With r²SCAN+rVV10, we obtain for Sr₂PdO₃ (Immm) a formation energy of -2.34 eV per atom.